Computed values

Within MACE-MPA-0 (machine-learned potential), the cesium platinum oxide Cs4PtO4 in C2/m, No. 12 is found to have a volume of the conventional unit cell (Z = 2) of 470.0 Å³.